First-principles data

| Compound | Symmetry | Method | Remark | Result |
|---|---|---|---|---|
| ScPt₆Cd | #123 | DFT-PBEsol | - | unit-cell volume 124.6 Å³; number of atoms in the cell 8 |
| Na3La4AgTe8 | R3m | r²SCAN+rVV10 | - | unit-cell volume (hexagonal axes, Z = 3) 1636 Å³; volume per atom 34.09 Å³ |
| La₂SeF₂Cl₂ | #166 | rVV10 | - | unit-cell volume (hexagonal axes, 21 atoms) 480.3 Å³ |
| GaTaSe₄ | #10 | PBE+D3(BJ) | - | unit-cell volume 134.5 Å³; number of atoms in the cell 6; volume per atom 22.42 Å³ |
| CdPbAsSb | #9 | DFT-r2SCAN | - | unit-cell volume 530.8 Å³; number of formula units Z 4 |
| cubic spinel NiRh₂O₄ | - | r²SCAN+U | - | unit-cell volume (56 atoms) 618.2 Å³ |
| Y3Pd2Ga | P4/mmm | DFT-PBEsol | - | unit-cell volume (Z = 1) 127.3 Å³ |
| Ca₂TbMgMn₃As₃O₃ | #129 | DFT-r2SCAN | - | unit-cell volume 437.8 Å³; number of atoms in the cell 26 |
| SnSi₃C₂Ge₂ | #8 | SevenNet-l3i5 (machine-learned potential) | doubtful: it relaxed to a cell whose proportions differ from the given one's by over 8% | unit-cell volume 271.7 Å³; number of formula units Z 2; volume per atom 16.98 Å³ |
| SiO₂ | #20 | DFT-PBE | - | unit-cell volume (Z = 8) 376.7 Å³ |
| Nb₃WMn₄ | #47 | DFT-r2SCAN | - | unit-cell volume 111.5 Å³; number of formula units Z 1 |
| MgBe2P2 | P-3m1 | PBEsol+D3 | - | unit-cell volume (Z = 1) 68.92 Å³ |
| Ca3Mg5Si8O24 | P1 | DFT-r2SCAN | - | unit-cell volume (Z = 1) 436.4 Å³ |
| Sc₂CoCGe | #12 | SevenNet-l3i5 (machine-learned potential) | doubtful: it relaxed to a cell whose proportions differ from the given one's by over 8% | unit-cell volume 285.4 Å³; number of formula units Z 4 |
| Co₂BeZn | #123 | DFT-r2SCAN | - | unit-cell volume 42.20 Å³; number of formula units Z 1; volume per atom 10.55 Å³ |
| CrMoRu6 | P-6m2 | DFT (LDA) | - | unit-cell volume 105.2 Å³; number of atoms in the cell 8 |
| SrMg2N2 | P-3m1 | DFT-r2SCAN | - | unit-cell volume (Z = 1) 71.70 Å³ |
| ordered Hf₁.₅Zr₀.₅Ga | #42 | DFT-PBEsol | - | unit-cell volume (24 atoms) 462.3 Å³; volume per atom 19.26 Å³ |
| AlB₃P₄ | #215 | MACE-MPA-0 (machine-learned potential) | - | unit-cell volume 106.8 Å³; number of atoms in the cell 8 |
| SnGe₂Si₂ | #8 | MACE-MPA-0 (machine-learned potential) | - | unit-cell volume 480.4 Å³; number of formula units Z 4; volume per atom 24.02 Å³ |
| Sc2Ge2Te5 | P3m1 | rev-vdW-DF2 | - | unit-cell volume (9 atoms) 258.7 Å³; volume per atom 28.75 Å³ |
| ScAgIn₂ | #123 | DFT-r2SCAN | - | unit-cell volume (Z = 1) 83.96 Å³ |
| MnFeIr₄ | #99 | DFT-r2SCAN | - | unit-cell volume 82.20 Å³; number of atoms in the cell 6 |
| YScCu₂Ga | #136 | DFT-r2SCAN | - | unit-cell volume (20 atoms) 366.6 Å³ |
| Fe₂MoAl | #225 | DFT-r2SCAN | - | unit-cell volume 207.5 Å³; number of atoms in the cell 16 |
| ordered Hg₀.₅Cd₀.₅I₂ | #82 | DFT (LDA) | - | unit-cell volume (12 atoms) 446.5 Å³; volume per atom 37.21 Å³ |
| BaAlRhO₄ | #13 | DFT-r2SCAN | - | unit-cell volume 186.6 Å³; number of formula units Z 2 |
| Cr₄Fe₂AlGa | #59 | PET-OMAD-S (machine-learned potential) | - | unit-cell volume 180.6 Å³; number of formula units Z 2; volume per atom 11.29 Å³ |
| Cd₃Be₅Te₈ | #160 | PET-MAD-S 1.6 (machine-learned potential) | - | unit-cell volume (hexagonal axes, Z = 3) 1299 Å³ |
| Mo₂C | #60 | MACE-MPA-0 (a learned potential that was trained on PBE), at its own relaxed structure and not DFT's | - | unit-cell volume 148.8 Å³; number of atoms in the cell 12 |
| V₃BN | #63 | DFT-r2SCAN | - | unit-cell volume (Z = 4) 196.0 Å³ |
| ZrPdGeSi | #6 | DFT-PBEsol | - | unit-cell volume (8 atoms) 133.3 Å³; volume per atom 16.67 Å³ |